Simulation summary

Task: estimate the DFT (r2SCAN) result for Al2SiO (I-42d, no. 122).
Answer: unit cell volume 246.8 Å³ and number of atoms in the cell 16

Task: estimate the DFT (r2SCAN) result for holmium rhenium oxide (Ho6ReO12) (P2_1/c, no. 14).
Answer: conventional cell volume 1014 Å³, number of atoms in the cell 76 and volume per atom 13.34 Å³

Task: estimate the DFT (r2SCAN) result for Al4Ga4Fe16MnV7 (I4/mmm, no. 139).
Answer: conventional cell volume 724.5 Å³ and number of atoms in the cell 64

Q: What does DFT (LDA) give for TiSiC2 (P6_3mc, no. 186)?
A: The unit-cell volume is 90.28 Å³ and the number of formula units Z is 2.

Q: What does optB88-vdW give for tantalum platinum selenide (TaPtSe4) (P2/m, no. 10)?
A: The unit-cell volume is 141.8 Å³ and the number of atoms in the cell is 6.

Q: What does PET-OMat-S (machine-learned potential) give for intermetallic CaAu4In2 (I4/mmm, no. 139)?
A: The cell volume V is 298.5 Å³ and the number of formula units Z is 2.

Q: What does DFT (r2SCAN) give for intermetallic La2Au2Ga (P4/mbm, no. 127)?
A: The volume of the conventional unit cell (10 atoms) is 258.1 Å³.

Task: estimate the DFT-PBEsol result for iridium ruthenium germanide (IrRuGe4) (P4/mmm, no. 123).
Answer: unit cell volume (6 atoms) 101.9 Å³

Q: What does r2SCAN+rVV10 give for magnesium zirconate (R3c, no. 161)?
A: The conventional cell volume (hexagonal axes) is 342.0 Å³, the number of atoms in the cell is 30 and the volume per atom is 11.40 Å³.

Task: estimate the r2SCAN+D3(BJ)+SOC result for InAl2GaN2Sb2 (Pm).
Answer: unit cell volume 155.1 Å³, number of atoms in the cell 8 and volume per atom 19.39 Å³

Task: estimate the vdW-DF3-opt1 result for mercury(II) molybdate (C2/c, no. 15).
Answer: unit cell volume (Z = 4) 326.5 Å³

Task: estimate the r2SCAN+rVV10 result for thallium gallium aluminum arsenide (TlGaAl2As4) (I-42m, no. 121).
Answer: volume of the conventional unit cell (16 atoms) 387.5 Å³

Task: estimate the DFT (r2SCAN) result for intermetallic Fe2CoNi (Amm2, no. 38) (remark: doubtful: it relaxed to a cell whose proportions differ from the given one's by over 8%).
Answer: unit cell volume 274.3 Å³ and number of atoms in the cell 24

Q: What does DFT-PBEsol give for calcium cobalt silicide (CaCo2Si2) (I4/mmm, no. 139)?
A: The volume of the unit cell (Z = 2) is 145.1 Å³.

Task: estimate the DFT-PBEsol result for Sr2AuP (Fm-3m).
Answer: volume of the conventional unit cell 408.2 Å³, number of formula units Z 4 and volume per atom 25.51 Å³

Task: estimate the MACE-MPA-0 (machine-learned potential) result for barium strontium tin oxide (Ba2SrSn3O9) (Cmmm, no. 65).
Answer: unit cell volume (30 atoms) 431.6 Å³

Q: What does DFT-PBEsol give for RbLi6Te (P4/mmm)?
A: The volume of the unit cell (Z = 1) is 232.9 Å³ and the volume per atom is 29.11 Å³.

Q: What does DFT (r2SCAN) give for lanthanum palladium antimonide (LaPd3Sb2) (C2/m, no. 12)?
A: The cell volume V (Z = 6) is 766.8 Å³ and the volume per atom is 21.30 Å³.

Q: What does revPBE give for intermetallic VMoCo3Ni (C2, no. 5) (remark: doubtful)?
A: The unit cell volume is 145.2 Å³ and the number of atoms in the cell is 12.

Q: What does DFT (r2SCAN) give for potassium mercury palladium fluoride (K2HgPdF6) (P2_1/c, no. 14)?
A: The volume of the unit cell (Z = 2) is 348.2 Å³.

Task: estimate the DFT-PBEsol result for Al3InP3Sb (Pmm2, no. 25).
Answer: cell volume V (8 atoms) 188.8 Å³ and volume per atom 23.60 Å³

Q: What does r2SCAN+U give for Co3Cu3Te2O12 (I2_13, no. 199)?
A: The unit cell volume is 882.4 Å³ and the number of atoms in the cell is 80.

Q: What does PET-OMat-S+D3(BJ) (machine-learned potential) give for anti-K2NiF4-type Bi2Ba4O?
A: The conventional cell volume is 520.8 Å³ and the number of formula units Z is 2.

Task: estimate the DFT (r2SCAN) result for Mo6Ni6C (Fd-3m).
Answer: unit cell volume (104 atoms) 1270 Å³